| Formula | Symmetry | Functional | Result |
|---|---|---|---|
| Li2CuAl3 | P63/mmc, No. 194 | DFT-r2SCAN | flat-surface solar absorptance 33 %; negative of the ratio of the real to the imaginary part of the permittivity at 300 nm 0.93; reflectance (300 nm) 62 %; luminous transmittance in daylight (10 nm film) 21 %; absolute reflectance anisotropy between polarizations at 300 nm 2 points; intermediate-to-maximum principal plasma frequency ratio 1 |
| Ca2Mg3Al | P63/mmc | DFT-r2SCAN | flat-surface solar absorptance 27 %; negative of the ratio of the real to the imaginary part of the permittivity at 250 nm 0.99; reflectance (250 nm) 53 %; luminous transmittance in daylight (10 nm film) 29 % |
| antiperovskite Y3SnC | - | DFT-r2SCAN | flat-surface solar absorptance 56 %; negative of the ratio of the real to the imaginary part of the permittivity at 532 nm 0.00; reflectance (532 nm) 42 %; luminous transmittance in daylight (10 nm film) 32 %; absolute reflectance anisotropy between polarizations at 532 nm 0 points |
| Sc2Pt3In | P-3m1, No. 164 | DFT-r2SCAN | flat-surface solar absorptance 35 %; negative of the ratio of the real to the imaginary part of the permittivity at 633 nm 0.82; reflectance (633 nm) 62 %; luminous transmittance in daylight (10 nm film) 48 %; absolute reflectance anisotropy between polarizations at 633 nm 5 points; intermediate-to-maximum principal plasma frequency ratio 1 |
| SrPd2Cd2 | I4/mmm | DFT-r2SCAN | flat-surface solar absorptance 33 %; negative of the ratio of the real to the imaginary part of the permittivity at 633 nm 0.80; reflectance (633 nm) 65 %; luminous transmittance in daylight (10 nm film) 38 %; absolute reflectance anisotropy between polarizations at 633 nm 4 points; intermediate-to-maximum principal plasma frequency ratio 1 |
| ZrOsP | Pnma, No. 62 | DFT-r2SCAN | flat-surface solar absorptance 50 %; negative of the ratio of the real to the imaginary part of the permittivity at 450 nm 0.00; reflectance (450 nm) 49 %; absolute reflectance anisotropy between polarizations at 450 nm 2 points |
| Nb3Si2 | P4/mbm, No. 127 | DFT-r2SCAN | flat-surface solar absorptance 43 %; negative of the ratio of the real to the imaginary part of the permittivity at 633 nm 0.00; reflectance (633 nm) 55 %; light transmittance τv for a 10-nm-thick layer 24 % |
| NaCu2O3 | Cmmm, No. 65 | DFT-r2SCAN | flat-surface solar absorptance 68 %; intermediate-to-maximum principal plasma frequency ratio 0.54; reflectance (555 nm) 25 %; negative of the ratio of the real to the imaginary part of the permittivity at 555 nm 0.00; absolute reflectance anisotropy between polarizations at 555 nm 26 points |
| ThCr2Si2-type SrPd2Sb2 | - | DFT-r2SCAN | flat-surface solar absorptance 48 %; negative of the ratio of the real to the imaginary part of the permittivity at 633 nm 0.03; reflectance (633 nm) 46 %; luminous transmittance in daylight (10 nm film) 41 %; absolute reflectance anisotropy between polarizations at 633 nm 21 points |
| SrZn2 | P6/mmm, No. 191 | DFT-r2SCAN | flat-surface solar absorptance 27 %; negative of the ratio of the real to the imaginary part of the permittivity at 555 nm 1.73; reflectance (555 nm) 65 %; luminous transmittance in daylight (10 nm film) 51 %; absolute reflectance anisotropy between polarizations at 555 nm 54 points; intermediate-to-maximum principal plasma frequency ratio 1 |
| YMg2Ni | Cmcm, No. 63 | DFT-r2SCAN | flat-surface solar absorptance 35 %; negative of the ratio of the real to the imaginary part of the permittivity at 633 nm 0.25; reflectance (633 nm) 61 %; luminous transmittance in daylight (10 nm film) 21 %; absolute reflectance anisotropy between polarizations at 633 nm 3 points; intermediate-to-maximum principal plasma frequency ratio 0.75 |
| AuCu3-type YTl3 | Pm-3m, No. 221 | DFT-r2SCAN | flat-surface solar absorptance 24 %; negative of the ratio of the real to the imaginary part of the permittivity at 633 nm 1.03; reflectance (633 nm) 75 %; luminous transmittance in daylight (10 nm film) 24 % |
| MgAuGa4 | I4/mcm, No. 140 | DFT-r2SCAN | flat-surface solar absorptance 28 %; negative of the ratio of the real to the imaginary part of the permittivity at 633 nm 0.42; reflectance (633 nm) 73 %; luminous transmittance in daylight (10 nm film) 11 %; absolute reflectance anisotropy between polarizations at 633 nm 14 points; ⟨ε2^inter⟩ (λ = 800–2500 nm) 61.2 |
| LiGeSb | F-43m, No. 216 | DFT-r2SCAN | flat-surface solar absorptance 9 %; negative of the ratio of the real to the imaginary part of the permittivity at 300 nm 5.23; reflectance (300 nm) 87 %; luminous transmittance in daylight (10 nm film) 21 % |
| Hf3Cd2B4 | P-3m1 | r²SCAN+rVV10 | flat-surface solar absorptance 40 %; negative of the ratio of the real to the imaginary part of the permittivity at 1064 nm 0.16; reflectance (1064 nm) 66 %; luminous transmittance in daylight (10 nm film) 21 %; absolute reflectance anisotropy between polarizations at 1064 nm 15 points |
| NiGe2 | Cmce, No. 64 | DFT-r2SCAN | flat-surface solar absorptance 39 %; negative of the ratio of the real to the imaginary part of the permittivity at 300 nm 0.34; reflectance (300 nm) 60 %; luminous transmittance in daylight (10 nm film) 15 %; absolute reflectance anisotropy between polarizations at 300 nm 2 points; intermediate-to-maximum principal plasma frequency ratio 0.98 |